First-principles data

CuAu-type CuInS2, N incorporated on the S sublattice, in the growth that favours it most | r2SCAN with HSE06 band edges | charge-state +1 formation energy (E_F at the VB maximum): 3.63 eV | charge-state 0 formation energy (E_F at the VB maximum): 2.98 eV | charge-state -1 formation energy (E_F at the VB maximum): 3.16 eV
BaGa in Pnma | DFT-r2SCAN | Ba 5p orbital occupancy per atom: 5.9 | occupied Ba 5p band center relative to the Fermi level: -14.13 eV | Ga 4s orbital occupancy per atom: 1.3 | occupied Ga 4s band center relative to the Fermi level: -5.90 eV | Ga 4p orbital occupancy per atom: 2.8 | occupied Ga 4p band center relative to the Fermi level: -1.68 eV
trigonal Zr6O in No. 163 | DFT-r2SCAN | mean ε2 over 800–2500 nm (interband only, no Drude term): 42
ZnSc2F8 in C2/m | r2SCAN with spin–orbit coupling | spin-orbit-induced spin splitting in the valence band: 0.00 meV | spin-splitting parameter α of the valence band: 0.00 eV Å | magnitude of the conduction-band spin splitting: 0.00 meV | conduction-band spin-splitting coefficient α: 0.00 eV Å
monoclinic NaC2O3N2H3 in No. 11 | DFT-r2SCAN | static ε_r: 5.1
cubic Hf3TaN(111) surface in No. 221, terminated by a half-occupied layer of N over Hf3Ta | DFT-r2SCAN | isotropic part of the surface stress tensor (positive for tension): 0.6 N/m
Zr3IrPdAuZn3 in P-6 | DFT-r2SCAN | ρλ figure of merit along the worst transport axis: 32.8 ×10⁻¹⁶ Ω m²
rhombohedral CuFeF6 in No. 148, at 300 K | r2SCAN+U | cubic anharmonic force as a percentage of the harmonic force at classical thermal displacements: 19 | percentage of the inverse lifetime of heat-carrying phonons due to four-phonon collisions: 8 | 100 × κ_C/(κ_P + κ_C): 4
trigonal Ti3STe5 in No. 156, on the lattice of Zr3STe5 | rVV10 | lowest zone-centre optic mode frequency (negative when imaginary): 13.66 1/cm
fcc Au (100)/tetragonal AgAuF4 (101) stack | r2SCAN+rVV10 with HSE06 band edges (remark: this method failed a lab check: a barrier's change between two metals on one substrate) | Schottky barrier Φ_n: 0.91 eV | Schottky barrier Φ_p: 1.39 eV
triclinic Sc6Nb3C8 in No. 2 | DFT-r2SCAN | ΔH_f: -0.72 eV atom⁻¹
Sb16Te84 glass | r2SCAN+rVV10 (remark: a learned potential made the glass; this method failed its lab check; its conductivities tend to be low) | thermal conductivity at 300 K from Allen-Feldman theory: 0.154 W/mK | 300 K thermal diffusivity: 0.137 mm²/s
tetragonal Sc4Ir3Pt in No. 123 | DFT-r2SCAN | density of electronic states at ε_F: 0.31 per eV per atom
monoclinic Ca2RhBi2 in No. 12 | r2SCAN+rVV10 | reflectance at 450 nm: 39 % | reflectance at 550 nm: 40 % | reflectance at 633 nm: 39 % | reflectance at 650 nm: 39 %
rhombohedral MnGeSe3 in No. 148 | r2SCAN+rVV10 (remark: metallic, and in good metals electrons carry most of the heat) | B/G: 2.55 | v_l: 3.24 km s⁻¹ | sound velocity v_T (shear mode): 1.64 km s⁻¹ | mean sound velocity v_m: 1.84 km s⁻¹ | θ_Debye: 194 K | amorphous limit of the lattice thermal conductivity: 0.45 W/mK
rhombohedral BaOsF6 in No. 166 | SevenNet-0 (machine-learned potential) | ΔH_f: -2.54 eV atom⁻¹